Calculated properties

Calculations on mobile electrons in CdZnSeS (P3m1) with r²SCAN + SOC yield a Seebeck coefficient at 900 K and a carrier concentration of 1e+18 cm⁻³ of -394 μV/K, a Seebeck coefficient at 900 K and a carrier concentration of 1e+19 cm⁻³ of -206 μV/K and a Seebeck coefficient at 900 K and a carrier concentration of 1e+20 cm⁻³ of -72 μV/K.
With r²SCAN+U + SOC, we obtain for mobile electrons in BaNiF<sub>6</sub> (R-3m) a Seebeck coefficient at 900 K and a carrier concentration of 1e+18 cm⁻³ of -882 μV/K, a Seebeck coefficient at 900 K and a carrier concentration of 1e+19 cm⁻³ of -683 μV/K, a Seebeck coefficient at 900 K and a carrier concentration of 1e+20 cm⁻³ of -485 μV/K and a Seebeck coefficient at 900 K and a carrier concentration of 1e+21 cm⁻³ of -285 μV/K.